Computed values

We ran r2SCAN meta-GGA on GaAg₂Ca₂ (No. 71) and found that its Vzz at the Ca nucleus is 0.94 ×10²¹ V/m², its ηQ(Ca) is 0.74, its Ca NQCC (absolute value) is 0.927 MHz, its highest pure quadrupole resonance frequency of calcium is 0.187 MHz, its Vzz at the Ag nucleus is 13.9 ×10²¹ V/m² and its ηQ(Ag) is 0.25.
When Pt₅Rh₄Mn₄ (No. 87) is calculated with r2SCAN meta-GGA, the Vzz at the Mn nucleus is -1.26 ×10²¹ V/m², the ηQ(Mn) is 0.27, the Mn NQCC (absolute value) is 10.1 MHz, the highest pure quadrupole resonance frequency of manganese is 2.98 MHz and the Vzz at the Rh nucleus is -1.84 ×10²¹ V/m².
When C₃₂H₃₆Cl₂N₄O₄Ru (No. 2) is calculated with r2SCAN+rVV10, the Vzz at the Ru nucleus is 17.1 ×10²¹ V/m², the ηQ(Ru) is 0.55, the Ru NQCC (absolute value) is 190 MHz, the highest pure quadrupole resonance frequency of ruthenium is 54.2 MHz, the Vzz at the Cl nucleus is 14.4 ×10²¹ V/m² and the ηQ(Cl) is 0.23.
When Y2NiPd (Pmc21) is calculated with r2SCAN meta-GGA, the Vzz at the Ni nucleus is -2.72 ×10²¹ V/m², the ηQ(Ni) is 0.61, the Ni NQCC (absolute value) is 10.7 MHz, the highest pure quadrupole resonance frequency of nickel is 5.65 MHz, the Vzz at the Pd nucleus is -8.14 ×10²¹ V/m² and the ηQ(Pd) is 0.63.